DFT results

BaTa2O3(PO4)2 (R-3m, No. 166); DFT (r2SCAN); size of the Ta NMR quadrupolar coupling C_Q: 510 MHz; maximum tantalum nuclear quadrupole resonance (NQR) frequency: 109 MHz; electric field gradient V_zz at P: -3.66 ×10²¹ V/m²; asymmetry parameter of the electric field gradient at P: 0.00
BaSrSiO4 (P2_12_12_1, No. 19); DFT (r2SCAN); size of the Sr NMR quadrupolar coupling C_Q: 35.7 MHz; maximum strontium nuclear quadrupole resonance (NQR) frequency: 5.88 MHz; electric field gradient V_zz at Si: -1.01 ×10²¹ V/m²; asymmetry parameter of the electric field gradient at Si: 0.30